Within GW (G0W0@r²SCAN), pyrochlore neodymium zirconate (remark: 4f levels left out) is found to have a calculated least direct gap of 5.66 eV, a quasiparticle weight at valence top of 0.77 and a quasiparticle weight at conduction bottom of 0.82.
The Cu vacancy in Cu1 In1 S5 Zn3 (P1, No. 1) (site 1a at 0 0 0, in the growth that favours it most) was studied in r²SCAN with HSE06 band edges, where its formation energy with Fermi level at valence band top (charge 0) equals 1.05 eV and its formation energy with Fermi level at valence band top (charge -1) equals 1.19 eV.
Mo1 Se6 Te2 W3 (P-6m2, No. 187) was studied in r²SCAN+rVV10, where its bulk modulus equals 49 GPa.
Within r²SCAN+U, Cu3 O12 Ti4 Y1 (Im-3, No. 204) is found to have a site moments (Cu) of 0.49 μB and a site moments (O) of 0.05 μB.
The (101) surface plane of Er1 F1 S1 (P4/nmm, No. 129) (terminated by S over F, from the bulk band edges) was studied in r2SCAN (remark: 4f levels left out), where its surface electron affinity equals 4.9 eV.
Au substituting for Cu in PtCuZn3 (C2/c) (1 in 6) was studied in HSE06, where its density of states within about 0.4 eV of the Fermi level equals 0.234 states/eV per atom.
Within r²SCAN+D3(BJ)+SOC, the (0001) surface plane of Ca2 Pd6 Sn1 (P-3m1, No. 164) (6.0 Å film) is found to have a surface energy of 1.3 J/m².
Within r2SCAN, In1 Pd2 Ti2 (P42/mnm, No. 136) is found to have an energy of formation of -0.5 eV per atom.